DFT results

Ca2Fe2Co3C4 (Fmmm) was studied in r2SCAN with spin–orbit coupling, where its orbital moments (spins along b, Fe) equals 0.004 μB.
NbMn6Ge6 (P6/mmm, #191) was studied in DFT (r2SCAN) (remark: metallic, and in good metals electrons carry most of the heat), where its bulk over shear modulus equals 1.42, its longitudinal sound speed equals 6.06 km/s, its transverse sound speed equals 3.65 km/s, its mean sound speed equals 4.04 km/s, its Debye temperature equals 500 K and its minimum lattice thermal conductivity equals 1.3 W/(m K).
La2Si3O9 (P6_3/m, #176) was studied in HSE06, with r2SCAN's spin-orbit correction, where its calculated band gap in the photodiode equals 6.11 eV.
HgBe4Se5 (C2, #5) was studied in r2SCAN+rVV10, where its formation energy equals -0.8 eV per atom.
Tl2SnH5F (I4mm, #107) was studied in DFT (LDA), where its formation energy equals -0.2 eV per atom.
Li2AgCl3 (Fdd2, #43) was studied in DFT (r2SCAN), where its mean Bader basin volume (Li) equals 3.6 Å³, its mean Bader basin volume (Ag) equals 24.1 Å³ and its mean Bader basin volume (Cl) equals 34.1 Å³.
Within DFT (r2SCAN), Cu3Au7 (C2/m, #12) is found to have a unscreened plasma energy of free electrons of 7.52 eV, a least unscreened plasma energy over polarisations of 6.77 eV, a plasmonic quality −ε1/ε2 at 633 nm of 1.4, a sunlight absorbed by an opaque piece of 22 %, a daylight through a 10 nm film of 45 % and a width of hyperbolic range of 0.00 eV.
Within r2SCAN+rVV10, BaSr3Bi2O (I4mm, #107) is found to have a quadrupole coupling size (O) of 1.40 MHz and a highest NQR line (O) of 0.419 MHz.
Within HSE06 with spin–orbit coupling, holes in Mg2ScNbN4 (P2/m) is found to have a highest power factor over relaxation time (300 K) of 16 ×10¹⁰ W/(m K² s), a highest power factor over relaxation time (600 K) of 45 ×10¹⁰ W/(m K² s) and a highest power factor over relaxation time (900 K) of 75 ×10¹⁰ W/(m K² s).
a film of cubic InAs (110) on tetragonal CuInSe2 (110) was studied in hybrid DFT (HSE06), where its valence offset (film less substrate) equals 0.23 eV.
Within RPA+ on HSE06's orbitals, migration of the Br interstitial in silica (α-quartz, charge state +1) (remark: this method missed its lab check) is found to have a migration barrier (along [0 0 1]) of 0.45 eV.
SrPtP (P2_13, #198) was studied in DFT (r2SCAN), where its permittivity at 633 nm (ε1) equals 5.3 and its permittivity at 633 nm (ε2) equals 9.0.